Simulation summary

Task: estimate the GGA-PBE result for FeB2 (iron diboride) (space group P6/mmm).
Answer: total magnetic moment per formula unit 0.66 μB

Q: What does r2SCAN+U+rVV10 give for TlCuVCl5 (space group C2/c)?
A: The net magnetic moment is 2.0 μB/formula unit.

Q: What does r²SCAN give for cubic SrRuO3 (space group Pm-3m)?
A: The magnetic moment per formula unit is 2.07 μB.

Q: What does r2SCAN+U give for Li4MnSiO6 (space group C2)?
A: The magnetic moment is 0.00 μB per formula unit.

Q: What does r²SCAN give for Ti5Ag3 (space group P4/mmm) (remark: another spin order may be lower)?
A: The total spin moment is 1.11 μB/formula unit.

Task: estimate the r2SCAN+rVV10 result for K2Y2USe6 (space group C2/m).
Answer: net moment per formula unit 0.00 μB

Task: estimate the r²SCAN result for NiRhBi2 (space group P-3m1).
Answer: total magnetic moment 0.00 μB per formula unit

Q: What does r2SCAN+rVV10 give for SrY2ZnO5 (space group Pna21)?
A: The total spin moment per formula unit is 0.00 μB.